{"compound": "SrTe3O8", "space_group": "P42/m", "method": "r2SCAN + spin-orbit coupling", "r2SCAN band gap with spin-orbit coupling [eV]": 2.95}
{"compound": "RbTl2TaSe4", "space_group": "I-42m", "method": "r2SCAN + spin-orbit coupling", "r2SCAN band gap with spin-orbit coupling [eV]": 2.26}